Calculated properties

compound  symmetry  system  theory  remark  result
LaBiCu2O2S2  P4mm, #99  N_O defect  HSE06  -  (0/−1) charge transition level above the VBM 0.02 eV; (0/−1) charge transition level below the CBM 1.40 eV
amorphous TiO2  -  interstitial Ti, mean over sites  HSE06  this method failed its lab check; a learned potential made the glass  (+4/+3) charge transition level above the VBM 3.07 eV; (+4/+3) charge transition level below the CBM 1.17 eV
BeZnSn2As4  I-4, #82  Al_Sn defect, 2d site at (0, 0.5, 0.75)  r2SCAN with HSE06 band edges  -  (0/−1) charge transition level above the VBM 0.03 eV; (0/−1) charge transition level below the CBM 1.12 eV
AgZnGaTe3  Cm  Ga on Zn's site  HSE06  -  (+1/0) charge transition level above the VBM 0.96 eV; (+1/0) charge transition level below the CBM 0.01 eV
Pr2O2Te  I4/mmm, #139  V_O defect  HSE06  further charges may be stable; 4f levels left out  (+2/+1) charge transition level above the VBM 0.71 eV; (+2/+1) charge transition level below the CBM 1.65 eV; (+1/0) charge transition level above the VBM 1.64 eV; (+1/0) charge transition level below the CBM 0.72 eV
LiAlTe2  I-42d, #122  V_Te defect  r2SCAN+rVV10 with HSE06 band edges  -  (+2/0) charge transition level above the VBM 0.84 eV; (+2/0) charge transition level below the CBM 2.25 eV; (0/−1) charge transition level above the VBM 2.58 eV; (0/−1) charge transition level below the CBM 0.50 eV; (−1/−2) charge transition level above the VBM 2.65 eV; (−1/−2) charge transition level below the CBM 0.43 eV
Sr2NbN3  C2/c  S on N's site, site 8f at 0.17 0.34 0.37  r2SCAN with HSE06 band edges  -  (+1/0) charge transition level above the VBM 2.38 eV; (0/−1) charge transition level above the VBM 2.82 eV
In7GaO12  C2/c, #15  Si_Ga defect  r2SCAN with HSE06 band edges  -  (+1/0) charge transition level above the VBM 2.63 eV; (+1/0) charge transition level below the CBM 0.02 eV
CdSiAsP  Cc, #9  V_As defect  r2SCAN with HSE06 band edges  -  (0/−1) charge transition level above the VBM 0.72 eV; (0/−1) charge transition level below the CBM 1.09 eV; (−1/−2) charge transition level above the VBM 1.69 eV; (−1/−2) charge transition level below the CBM 0.13 eV
TbBi2O4Br  P4/mmm, #123  N_O defect  HSE06  4f levels left out  (+3/+2) charge transition level above the VBM 0.96 eV; (+3/+2) charge transition level below the CBM 1.31 eV
Ag2ZnSiS4  Pc, #7  H_i defect  r2SCAN with HSE06 band edges  -  (+1/−1) charge transition level above the VBM 1.87 eV; (+1/−1) charge transition level below the CBM 1.08 eV
Pb2ZrTiO6  R3m, #160  Ru_i defect  DD-RSH-CAM  further charges may be stable  (+4/+3) charge transition level above the VBM 1.53 eV; (+4/+3) charge transition level below the CBM 2.83 eV; (+3/+2) charge transition level above the VBM 1.68 eV; (+3/+2) charge transition level below the CBM 2.68 eV; (+2/+1) charge transition level above the VBM 2.58 eV; (+2/+1) charge transition level below the CBM 1.78 eV
BaAl(BO3)F2  P-62c, #190  V_B defect  r2SCAN with HSE06 band edges  -  (−2/−3) charge transition level above the VBM 4.45 eV; (−2/−3) charge transition level below the CBM 3.85 eV
Bi2AsS2  C2/m, #12  Br_S defect, on the 4i (0.47, 0, 0.76) site  r2SCAN+rVV10 with HSE06 band edges  -  (+1/0) charge transition level above the VBM 0.67 eV; (+1/0) charge transition level below the CBM 0.00 eV
InAl7N8  Cm, #8  V_Al defect, Wyckoff position 2a (0.09, 0, 0.67)  r2SCAN with HSE06 band edges  -  (−2/−3) charge transition level above the VBM 2.88 eV; (−2/−3) charge transition level below the CBM 1.66 eV
orthorhombic CaSnO3  -  V_O defect, 8d site (0.2, 0.55, 0.7)  DD-RSH-CAM  -  (+2/+1) charge transition level above the VBM 3.94 eV; (+2/+1) charge transition level below the CBM 1.55 eV; (+1/0) charge transition level above the VBM 4.06 eV; (+1/0) charge transition level below the CBM 1.43 eV
cubic BaSnO3  -  Sn_i defect  HSE06  further charges may be stable  (+4/+3) charge transition level above the VBM 1.58 eV; (+4/+3) charge transition level below the CBM 0.93 eV; (+3/+2) charge transition level above the VBM 1.99 eV; (+3/+2) charge transition level below the CBM 0.52 eV; (+2/+1) charge transition level above the VBM 2.48 eV; (+2/+1) charge transition level below the CBM 0.03 eV
LaGeBO5 stillwellite  P3_1, #144  F_O defect, Wyckoff position 3a (0.55, 0.39, 0.66)  r2SCAN with HSE06 band edges  -  (+1/−1) charge transition level above the VBM 3.29 eV; (+1/−1) charge transition level below the CBM 2.80 eV
HgZn3Te4  Pmn2_1, #31  V_Te defect, Wyckoff position 2a (0, 0.16, 0.39)  HSE06  further charges may be stable  (+2/0) charge transition level above the VBM 0.42 eV; (+2/0) charge transition level below the CBM 1.23 eV; (0/−2) charge transition level above the VBM 1.53 eV; (0/−2) charge transition level below the CBM 0.11 eV
rhombohedral GeTe  -  F_Te defect  r2SCAN+rVV10 with HSE06 band edges  -  (+1/−1) charge transition level above the VBM 0.56 eV; (+1/−1) charge transition level below the CBM 0.16 eV
WMo2Se2S4  P3m1, #156  V_S defect, Wyck. 1b, frac. coords. 1/3 2/3 0.42  HSE06  -  (0/−1) charge transition level above the VBM 0.84 eV; (0/−1) charge transition level below the CBM 0.31 eV
La3Mo4O16F  P-1  Mo on La's site, site 2i at 0.28 0.66 0.11  r2SCAN with HSE06 band edges  -  (0/−1) charge transition level above the VBM 4.37 eV; (0/−1) charge transition level below the CBM 0.72 eV; (−1/−2) charge transition level above the VBM 4.59 eV; (−1/−2) charge transition level below the CBM 0.50 eV; (−2/−3) charge transition level above the VBM 4.70 eV; (−2/−3) charge transition level below the CBM 0.39 eV
Li2ScIO6  R3  N on O's site, site 9b at 0.01 0.38 0.45  r2SCAN with HSE06 band edges  -  (+1/0) charge transition level above the VBM 1.65 eV; (+1/0) charge transition level below the CBM 3.02 eV; (0/−1) charge transition level above the VBM 2.77 eV; (0/−1) charge transition level below the CBM 1.90 eV
Si-I  -  V_Si–S_Si pair  HSE06  at or just beyond a band edge in HSE06  (+2/+1) charge transition level above the VBM -0.01 eV; (+2/+1) charge transition level below the CBM 1.15 eV
Ag2InBS4  I-4, #82  S_In defect  r2SCAN with HSE06 band edges  further charges may be stable  (0/−1) charge transition level above the VBM 0.73 eV; (0/−1) charge transition level below the CBM 1.42 eV; (−1/−3) charge transition level above the VBM 1.66 eV; (−1/−3) charge transition level below the CBM 0.49 eV
Ba2Y2O5  C2/m  Mn on Y's site  r2SCAN with HSE06 band edges  further charges may be stable  (+1/0) charge transition level above the VBM 1.77 eV; (+1/0) charge transition level below the CBM 2.58 eV; (0/−1) charge transition level above the VBM 2.44 eV; (0/−1) charge transition level below the CBM 1.91 eV
Sr2ScSbO6  P21/c  W on Sb's site  HSE06  -  (+1/0) charge transition level above the VBM 3.83 eV; (+1/0) charge transition level below the CBM 1.88 eV; (0/−1) charge transition level above the VBM 4.40 eV; (0/−1) charge transition level below the CBM 1.31 eV
Mg2SnSiP4  I-4, #82  Al_Si defect  r2SCAN with HSE06 band edges  further charges may be stable  (0/−1) charge transition level above the VBM 0.38 eV; (0/−1) charge transition level below the CBM 1.96 eV
Cd2ZnO3  Imm2  Li on Zn's site  DD-RSH-CAM  -  (+1/−1) charge transition level above the VBM 0.97 eV; (+1/−1) charge transition level below the CBM 0.82 eV
SrY2S4  Pnma, #62  F_S defect, 4c (0.48, 0.25, 0.28)  HSE06  -  (+1/0) charge transition level above the VBM 2.73 eV; (+1/0) charge transition level below the CBM 0.03 eV
IrAs3  Im-3, #204  Si_As defect  DD-RSH-CAM  -  (0/−1) charge transition level above the VBM 0.00 eV; (0/−1) charge transition level below the CBM 0.51 eV
W3Se4S2  P-6m2, #187  H_i defect  DD-RSH-CAM  The perfect crystal gains by a distortion that a defect or a carrier set off in another calculation, so it is probably unstable at 0 K, and these numbers are for the undistorted form  (+1/0) charge transition level above the VBM 1.11 eV; (+1/0) charge transition level below the CBM 0.06 eV